First-principles data

Formula	Space group	Case	Theory	Remark	Result
tetragonal molybdenum disilicide (001)/silica(110) (I-42d) interface	-	-	r2SCAN+rVV10	-	smallest cross-interface atomic separation 1.65 Å
KNdPdO<sub>3</sub>	C2/m	temperature: 300 K	r2SCAN	-	size of cubic forces relative to harmonic forces in per cent for classical thermal motion 18; four-phonon percentage of the total scattering rate of heat-carrying phonons 9; coherence contribution to lattice thermal conductivity in percent 7
U2Ti3Si4	P21/c	-	r2SCAN	-	modulus of rigidity 75.7 GPa; Young's modulus of elasticity 182 GPa; Poisson ratio (ν) 0.20; crystallographic density D<sub>x</sub> 7.64 g/cm3; hydrostatic bulk modulus 98.9 GPa; universal anisotropy 0.18
hexagonal zirconium(10-10)/monoclinic hafnium triselenide (001) interface	-	-	r2SCAN+rVV10	this method failed a lab check: work of separation	separation work 3.22 J m-2
BaCeCuS<sub>3</sub>	Cmcm	-	r2SCAN+rVV10	-	shortest Cu–S distance 2.33 Å; shortest Ce–S distance 2.80 Å; shortest Ba–S distance 3.15 Å
LiOsO<sub>2</sub>F<sub>2</sub>	P2<sub>1</sub>/c	-	r2SCAN	-	Os 5d orbital occupancy per atom 5.3; mean energy of the filled osmium 5d states measured from the valence band edge -4.56 eV; O 2p orbital occupancy per atom 4.8; mean energy of the filled oxygen 2p states measured from the valence band edge -4.71 eV; F 2p orbital occupancy per atom 5.7; mean energy of the filled fluorine 2p states measured from the valence band edge -5.03 eV
CdGeP<sub>2</sub> chalcopyrite	-	-	r2SCAN with spin–orbit coupling	-	Seebeck coefficient S of the undoped material at 900 K -349 μV/K
PuIn	P4/mmm	-	r2SCAN	-	magnetic moment 0.0 μ_B/atom
PdAu<sub>2</sub>Sn<sub>3</sub>	R-3c	-	r2SCAN	-	CIE 1976 lightness 90; a* coordinate in CIELAB color space -2; b* 5; C* value in CIELAB color space 6
FeRu2Al3	P4/mmm	-	r2SCAN with spin–orbit coupling	-	orbital moment μ<sub>L</sub> of Fe for spins parallel to the c axis 0.040 μB; orbital moment μ<sub>L</sub> of Ru for spins parallel to the c axis 0.005 μB
Ba<sub>3</sub>Bi<sub>2</sub>O<sub>6</sub>	I4/mmm	conduction electrons	HSE06 with spin–orbit coupling	-	highest power factor normalised by the relaxation time at room temperature 19 ×10¹⁰ W/(m K² s); highest power factor normalised by the relaxation time at 600 K 29 ×10¹⁰ W/(m K² s); highest power factor normalised by the relaxation time at 900 K 35 ×10¹⁰ W/(m K² s)
Sb<sub>8</sub>Se<sub>3</sub>S<sub>9</sub>	P-1	-	r2SCAN with spin–orbit coupling	-	spin splitting of the valence band 0.00 meV; k-linear spin-splitting coefficient of the valence band 0.00 eV Å; SOC-induced conduction-band spin splitting 0.00 meV; spin-splitting strength α in the conduction band 0.00 eV Å
C<sub>9</sub>H<sub>11</sub>Cl<sub>3</sub>N<sub>6</sub>Pt	P2<sub>1</sub>/m	-	r2SCAN+rVV10	-	hull distance 304 meV per atom; cohesive energy (E<sub>coh</sub>) 4.56 eV per atom; crystallographic density D<sub>x</sub> 2.45 g/cm3; DFT+SOC formation energy -0.100 eV per atom
RbInF4·2H2O	C2/c, No. 15	-	r2SCAN	-	B<sub>0</sub> 24 GPa
Pm<sub>7</sub>Mn<sub>9</sub>O<sub>28</sub>	Cm	-	r2SCAN+U	-	B<sub>0</sub> 193 GPa
TiV<sub>2</sub>MoN<sub>4</sub>	P3m1	-	PBEsol+DMFT	-	largest paramagnetic-state d-shell local moment at long times 0.279 μB; highest instantaneous on-site magnetic moment of the d electrons 1.784 μB